First-principles data

defect wurtzite HC2N3 by HSE => unit-cell volume (24 atoms) 136.6 Å³
Y3AgAl3Ge2 [P-62m] by r²SCAN => unit cell volume (Z = 1) 183.2 Å³